Calculated properties

Compound & Space group & Case & Theory & Remark & Result \\
\hline
La$_{2}$Rh$_{2}$Sb & P4/mbm & - & r²SCAN & - & field gradient Vzz (Sb) -15.6 ×10²¹ V/m²; field gradient's asymmetry (Sb) 0.00; quadrupole coupling size (Sb) 205 MHz; highest NQR line (Sb) 61.5 MHz \\
VP$_{2}$O$_{7}$ & Fdd2 & - & r2SCAN+U shifted to the HSE06 gap & - & refractive index at long wavelengths 1.67; electronic permittivity 2.77; refractive index at 589 nm 1.68; birefringence at long wavelengths 0.151; birefringence at 589 nm 0.162; Abbe number 52 \\
Sc2CoInC & P4/mmm & - & r²SCAN & - & unscreened plasma energy of free electrons 2.91 eV; lowest plasmon 14.39 eV; sunlight absorbed by an opaque piece 48 %; daylight through a 10 nm film 26 %; mean interband ε2 from 800 to 2500 nm 25 \\
Ca$_{2}$RhSi & R3m & - & r2SCAN+rVV10 & - & exfoliation energy 50.4 meV/Å²; exfoliation energy 181 meV/atom; layer states at Fermi level 0.81 per eV per atom; layer work function 2.82 eV; layer thickness between outermost nuclei 3.62 Å \\
BaSrCa$_{2}$Pd & P4/mmm & - & r²SCAN & - & elastic constant (C11) 37.2 GPa; elastic constant (C12) 15.1 GPa; elastic constant (C13) 13.8 GPa; elastic constant (C33) 39.4 GPa; elastic constant (C44) 10.8 GPa; elastic constant (C66) 12.7 GPa \\
BaAgO$_{2}$ & P4/mmm & - & r²SCAN & - & field gradient Vzz (O) 16.7 ×10²¹ V/m²; field gradient's asymmetry (O) 0.19; quadrupole coupling size (O) 10.3 MHz; highest NQR line (O) 3.08 MHz \\
Ti3CrRu8GaGe3 & Pm-3m & double counting: fixed, bands: r2scan, kelvin: 600 & r2SCAN+DMFT at 600 K with a fixed double counting, paramagnetic & - & paramagnet's gap by DMFT 0.0 eV; paramagnet's largest lasting local moment along one axis by DMFT 1.92 μB \\
GeP2 & Pbam & Ge vacancy, site 4h at 0.2 0.77 0.5 & r2SCAN+rVV10 with HSE06 band edges & further charges may be stable & unpaired electrons (charge 0) 0.00; unpaired electrons (charge -1) 1 \\